DFT results

Q: What does HSE06 with spin–orbit coupling give for p-type carriers in Cu4 S4 Ti1 (I$\bar{4}$2m, #121)?
A: The Seebeck coefficient at 900 K and a carrier concentration of 1e+18 cm⁻³ is 811 μV K⁻¹, the Seebeck coefficient at 900 K and a carrier concentration of 1e+19 cm⁻³ is 613 μV K⁻¹, the Seebeck coefficient at 900 K and a carrier concentration of 1e+20 cm⁻³ is 415 μV K⁻¹ and the Seebeck coefficient at 900 K and a carrier concentration of 1e+21 cm⁻³ is 223 μV K⁻¹.